Q: What does DFT-r2SCAN give for orthorhombic GaGe2As (space group Pmn21)?
A: The magnetic moment per atom is 0.00 Bohr magnetons per atom.

Q: What does DFT-r2SCAN give for orthorhombic Ca-Au-In compound CaAuIn2 (space group Cmcm)?
A: The ω_p is 4.6 eV, the rms Fermi velocity is 0.82 ×10⁶ m/s, the logarithmic average phonon frequency ω_log is 9.5 meV, the root-mean-square phonon energy ħω_2 weighted by electron–phonon coupling is 12 meV, the electron-phonon coupling constant λ times mean square phonon energy is 42 meV² and the energy below which phonons contribute 50% of the EPC constant λ is 10 meV.

Task: estimate the PET-OMat-S (machine-learned potential) result for tetragonal Ni-Co compound NiCo4 (space group I4/mmm).
Answer: ΔE_f 0.01 eV atom⁻¹

Task: estimate the r2SCAN+rVV10 with HSE06 band edges result for Va_Sn in kesterite Ag2ZnSnTe4 (at the allowed chemical potentials that minimize its formation energy) (remark: further charges may be stable).
Answer: ΔH_f (E_F = E_VBM + E_g/2) 2.00 eV